Simulation summary

Within r²SCAN, Na16Ba6N in Im-3m is found to have a d ln M/d ln V of 1.24 and a B of 9.3 GPa.